DFT results

wurtzite magnesium monosulfide (P63mc) was studied in r2SCAN meta-GGA, where its Miller ratio equals 0.031 pm/V.